DFT results

We ran r2SCAN meta-GGA on CaCu₃Al₅ (Cmcm) and found that its L* is 82, its a* is 1, its b* (CIELAB color) is -3 and its CIELAB chroma is 3.
We ran r2SCAN meta-GGA on Ag₅TeO₄ (C2/m) and found that its L* is 59, its a* is 12, its b* (CIELAB color) is 11 and its CIELAB chroma is 16.
When MgAg7 (Fm-3m) is calculated with r2SCAN meta-GGA, the L* is 97, the a* is -2, the b* (CIELAB color) is 7 and the CIELAB chroma is 8.
When YScPd₂Ga₂ (P3̄m1) is calculated with r2SCAN meta-GGA, the L* is 74, the a* is 6, the b* (CIELAB color) is 6 and the CIELAB chroma is 8.
When Sc₂Nb₃Ge₃ (Amm2) is calculated with r2SCAN meta-GGA, the L* is 77, the a* is -1, the b* (CIELAB color) is 5 and the CIELAB chroma is 5.
When CaRu₂P₂ (I4/mmm) is calculated with r2SCAN meta-GGA, the L* is 73, the a* is -2, the b* (CIELAB color) is 1 and the CIELAB chroma is 2.
When MnIO2 (R-3m) is calculated with r²SCAN+U, the L* is 73, the a* is 0.00, the b* (CIELAB color) is 34 and the CIELAB chroma is 34.
When ScCo₂CP (Cmcm) is calculated with r2SCAN meta-GGA, the L* is 77, the a* is 0.00, the b* (CIELAB color) is 5 and the CIELAB chroma is 5.
We ran r2SCAN meta-GGA on Sr2Ni4GeSi (P-3m1) and found that its L* is 73, its a* is 0.00, its b* (CIELAB color) is -2 and its CIELAB chroma is 2.
When NiSn (P6₃/mmc) is calculated with r2SCAN meta-GGA, the L* is 79, the a* is -4, the b* (CIELAB color) is 7 and the CIELAB chroma is 8.
We ran r2SCAN meta-GGA on YAu₃Ga₃ (P2₁/m) and found that its L* is 81, its a* is 1, its b* (CIELAB color) is 1 and its CIELAB chroma is 2.
We ran r2SCAN meta-GGA on CaScNi₂Ga (Imm2) and found that its L* is 78, its a* is 3, its b* (CIELAB color) is 0.00 and its CIELAB chroma is 3.
When AgZn (Cm) is calculated with r2SCAN meta-GGA, the L* is 88, the a* is 1, the b* (CIELAB color) is 2 and the CIELAB chroma is 2.
We ran r2SCAN meta-GGA on CaRh₂Sn (Fm3̄m) and found that its L* is 74, its a* is -3, its b* (CIELAB color) is -6 and its CIELAB chroma is 7.
When Sr3Zn2Al7 (R-3m) is calculated with r2SCAN meta-GGA, the L* is 84, the a* is -1, the b* (CIELAB color) is 2 and the CIELAB chroma is 3.
When CoRhSb2 (P-3m1) is calculated with r2SCAN meta-GGA, the L* is 75, the a* is 2, the b* (CIELAB color) is 10 and the CIELAB chroma is 10.
When Zr₆BiSb (Pm3̄) is calculated with r2SCAN meta-GGA, the L* is 79, the a* is -2, the b* (CIELAB color) is 9 and the CIELAB chroma is 9.
When Ti₃Nb₂C₄ (C2/m) is calculated with r2SCAN meta-GGA, the L* is 76, the a* is 0.00, the b* (CIELAB color) is 4 and the CIELAB chroma is 4.
We ran r²SCAN+rVV10 on TiGeTe (P4/nmm) and found that its L* is 73, its a* is 0.00, its b* (CIELAB color) is -1 and its CIELAB chroma is 1.
When ScNiRu₂Ga₄ (R3̄m) is calculated with r2SCAN meta-GGA, the L* is 80, the a* is -1, the b* (CIELAB color) is 0.00 and the CIELAB chroma is 1.
When Nb5Te4 (I4/m) is calculated with r2SCAN meta-GGA, the L* is 75, the a* is 0.00, the b* (CIELAB color) is 5 and the CIELAB chroma is 5.
When Ti₂RhGe₂ (P4/mbm) is calculated with r2SCAN meta-GGA, the L* is 75, the a* is 2, the b* (CIELAB color) is -1 and the CIELAB chroma is 2.
We ran r2SCAN meta-GGA on CaMg₂Au₂Ga₂ (R3̄m) and found that its L* is 75, its a* is 13, its b* (CIELAB color) is 8 and its CIELAB chroma is 16.
When Pd₆AuTe (Fm3̄m) is calculated with r2SCAN meta-GGA, the L* is 81, the a* is 1, the b* (CIELAB color) is 3 and the CIELAB chroma is 3.